Within DFT-r2SCAN, Sr8RhAu2 (space group C2/m) is found to have a Drude plasma frequency of 1.98 eV, a square root of the mean-square Fermi velocity of 3.13 ×10⁵ m/s, a bulk resistivity × electron mean free path of 43.0 ×10⁻¹⁶ Ω m², a minimum plasma energy ħω_p of 1.83 eV, a max. plasma freq. of 2.16 eV and a resistivity–mean free path product along the best axis of 38.7 ×10⁻¹⁶ Ω m².